Compound	Symmetry	Theory	Result
Ni2Ti2La	I4/mmm, No. 139	r2SCAN meta-GGA	average Bader volume of La 22.7 Å^3; average Bader volume of Ti 12.4 Å^3; average Bader volume of Ni 21.8 Å^3
K3In(IO3)6	P-1	r2SCAN meta-GGA	average Bader volume of K 19.5 Å^3; average Bader volume of In 11.8 Å^3; average Bader volume of I 16.4 Å^3; average Bader volume of O 16.5 Å^3
RhRb4O4	I4/m, No. 87	r2SCAN meta-GGA	average Bader volume of Rb 25.7 Å^3; average Bader volume of Rh 20.0 Å^3; average Bader volume of O 16.3 Å^3
YMg2Pd4Zn	R-3m	r2SCAN meta-GGA	average Bader volume of Y 14.4 Å^3; average Bader volume of Mg 5.8 Å^3; average Bader volume of Pd 24.0 Å^3; average Bader volume of Zn 13.1 Å^3
La2CaTe4	Cmcm, No. 63	r²SCAN+rVV10	average Bader volume of Ca 16.3 Å^3; average Bader volume of La 23.6 Å^3; average Bader volume of Te 48.7 Å^3
WBa2O5	Pnma, No. 62	r2SCAN meta-GGA	average Bader volume of Ba 22.7 Å^3; average Bader volume of W 8.7 Å^3; average Bader volume of O 13.7 Å^3
Ca3SiO4Br2	P-1	r2SCAN meta-GGA	average Bader volume of Ca 13.0 Å^3; average Bader volume of Si 2.8 Å^3; average Bader volume of O 16.2 Å^3; average Bader volume of Br 36.2 Å^3
Ba3Au2	R-3m	r²SCAN+rVV10	average Bader volume of Ba 42.0 Å^3; average Bader volume of Au 44.7 Å^3
MnMo4	I4/m, No. 87	r2SCAN meta-GGA	average Bader volume of Mo 16.0 Å^3; average Bader volume of Mn 12.4 Å^3
MgCd2ZnSe4	I-4	r²SCAN+rVV10	average Bader volume of Mg 6.8 Å^3; average Bader volume of Cd 21.9 Å^3; average Bader volume of Zn 14.8 Å^3; average Bader volume of Se 36.0 Å^3
plutonyl(VI) sulfate	P2_1/c, No. 14	r²SCAN+U	average Bader volume of Pu 14.8 Å^3; average Bader volume of S 3.5 Å^3; average Bader volume of O 16.3 Å^3
Ga5CoY3	P-62m, No. 189	r2SCAN meta-GGA	average Bader volume of Y 15.8 Å^3; average Bader volume of Co 17.2 Å^3; average Bader volume of Ga 21.5 Å^3